According to DD-RSH-CAM, the V_F defect in BaGeOF4 (Pbcm, No. 57) (at (0.32, 0.58, 0.52) on a 8e lattice site) (remark: further charges may be stable) has a transition level above valence band (+1/-1) of 6.52 eV and a transition level below conduction band (+1/-1) of 2.78 eV. According to HSE06, the Cu_Zr defect in Cu4Zr7S16 (R3m, No. 160) (Wyckoff position 9b at (0.17, 0.83, 0.89)) (remark: further charges may be stable) has a transition level above valence band (-1/-2) of 0.77 eV and a transition level below conduction band (-1/-2) of 0.32 eV.